HSE gives AlGa4In3As8 (Pm, monoclinic) a conventional cell volume (16 atoms) of 399.1 Å³.
r2SCAN+rVV10 predicts that GaSr4KAs2Te3 (P21/c, monoclinic) has a volume of the conventional unit cell of 1505 Å³, a number of formula units Z of 4 and a volume per atom of 34.21 Å³.